Computed values

Fe14IrZn (space group Cmmm) by r²SCAN → site-resolved magnetic moment (Ir) 0.72 Bohr magnetons, site-resolved magnetic moment (Zn) -0.09 Bohr magnetons
CaMgSe4Sr2 (space group P2/m), hole-type charge carriers by HSE06 + spin-orbit coupling → S (600 K, doping 1e+18 cm⁻³) 576 μV K⁻¹, S (600 K, doping 1e+19 cm⁻³) 380 μV K⁻¹, S (600 K, doping 1e+20 cm⁻³) 198 μV K⁻¹, S (600 K, doping 1e+21 cm⁻³) 70 μV K⁻¹